We ran r²SCAN on orthorhombic AgPt2Sr2 in Immm and found that its K_0 is 75 GPa.
We ran r2SCAN+rVV10 on triclinic Rb2S7Sb4 in P-1 and found that its average net Bader charge per Rb atom is 0.83 e, its average net Bader charge per Sb atom is 1.22 e and its average net Bader charge per S atom is -0.94 e.
We ran r2SCAN+rVV10 on Li2HgSnTe4 in I-42m and found that its calculated E_g is 0.82 eV.
When triclinic CrO16Zr7 in P1 is calculated with r²SCAN, the K_0 is 202 GPa.
When monoclinic CrI6Nb in Cm is calculated with r2SCAN+U+rVV10, the abs(m_spin) on Cr (SOC) is 3.40 Bohr magnetons and the abs(m_spin) on Nb (SOC) is 1.06 Bohr magnetons.
When InAl3P3As in P3m1 is calculated with rVV10, the ΔE_f is -0.49 eV atom⁻¹.
When orthorhombic Hg4S2Se3Zn in Imm2 is calculated with GGA-PBEsol, the lowest optical-branch frequency at the BZ center (negative for an imaginary mode) is 18.48 cm⁻¹.
We ran r2SCAN+SOC on SrCa2Cl6 in P-31m and found that its valence-band spin splitting Δ_v is 0.00 meV, its spin-splitting parameter α of the valence band is 0.00 eV Å, its conduction-band spin splitting is 0.00 meV and its linear spin-splitting coefficient of the conduction band is 0.00 eV Å.
When Mn on Ag's site in K3Ag3As2 in R-3m (in the growth that favours it most) is calculated with r2SCAN+rVV10 with HSE06 band edges, the formation energy (charge -1, Fermi level at VBM) is 3.18 eV.
We ran r2SCAN with HSE06 band edges on Fe at the Ca position (FeCa) in cotunnite-type calcium hydride (at the defect's most favorable μ limit) (remark: further charges may be stable) and found that its formation energy with the Fermi level at midgap is 3.14 eV.
When N at the O position (NO) in hexagonal BO9Tb3W in P63 (Wyckoff position 6c at (0.13, 0.62, 0.22)) is calculated with HSE06 (remark: further charges may be stable; 4f levels left out), the (3+/2+) level relative to the valence band maximum is 0.53 eV, the (3+/2+) level's depth below the conduction band minimum is 4.33 eV, the (2+/+) level relative to the valence band maximum is 1.86 eV, the (2+/+) level's depth below the conduction band minimum is 3.00 eV, the (+/-) level relative to the valence band maximum is 1.99 eV and the (+/-) level's depth below the conduction band minimum is 2.87 eV.
We ran HSE06+D3 on rhombohedral Fe3Y in R-3m and found that its ΔE_f is 0.03 eV atom⁻¹.